Calculated properties

With MACE-MPA-0 (machine-learned potential), we obtain for LuAgSn (space group P6_3mc) a volume of the conventional unit cell (6 atoms) of 138.1 Å³.

Calculations on K2LiPtF5 (space group P4/mmm) with r2SCAN+rVV10 yield a conventional cell volume (Z = 1) of 125.5 Å³.

With HISS+SOC, we obtain for TaPd2Al (space group P4/mmm) a unit-cell volume of 59.88 Å³, a number of formula units Z of 1 and a volume per atom of 14.97 Å³.

With GGA-PBEsol, we obtain for Be2TeSe (space group P-4m2) a unit cell volume of 77.88 Å³ and a number of formula units Z of 1.

With r²SCAN, we obtain for molybdenum borocarbide (space group Cmcm) a volume of the unit cell (Z = 4) of 165.3 Å³ and a volume per atom of 10.33 Å³.

With DFT-LDA, we obtain for GeCoSi (space group F-43m) a conventional cell volume (Z = 4) of 158.8 Å³.

Calculations on Ag4CuNiSn2 (space group P-4m2) with PET-OMat-S (machine-learned potential) yield a cell volume V (8 atoms) of 139.5 Å³.

With PET-OMat-S (machine-learned potential), we obtain for Ba2NbSnO6 (space group P4/mmm) a volume of the conventional unit cell of 148.5 Å³ and a number of atoms in the cell of 10.

Calculations on BaIrSb2 (space group Cmcm) with r2SCAN+rVV10 yield a volume of the unit cell (Z = 4) of 433.8 Å³.

With GGA-PBEsol, we obtain for VNi (space group Pm-3m) a unit cell volume (Z = 1) of 23.79 Å³.

Calculations on LiAgLuBiTe4 (space group P2/m) with PET-MAD-S 1.6 (machine-learned potential) yield a conventional cell volume of 231.4 Å³ and a number of formula units Z of 1.

With GGA-PBEsol, we obtain for TaIr3 (space group R-3m) a cell volume (hexagonal axes) of 527.2 Å³, a number of atoms in the cell of 36 and a volume per atom of 14.64 Å³.

Calculations on Y3Co4Ge4 (space group Immm) with r²SCAN yield a volume of the unit cell (22 atoms) of 378.0 Å³.

With r2SCAN+SOC, we obtain for BaAl2PtAu (space group I4mm) a conventional cell volume (Z = 2) of 223.4 Å³.

Calculations on Ag2InAl (space group C2/m) with r²SCAN yield a conventional cell volume (8 atoms) of 149.4 Å³.

With GGA-PBEsol, we obtain for MgLu2B6 (space group P6/mmm) a unit cell volume of 94.14 Å³ and a number of atoms in the cell of 9.